At the r2SCAN level, hafnium titanium nitride (HfTi2N) (space group Cmmm) shows a T_c (μ* = 0.10) of 0.00 K and a T_c (μ* = 0.16) of 0.00 K.
At the HSE06 level, CsInC2O6 (space group R-3) shows a theoretical band-gap energy of 5.29 eV.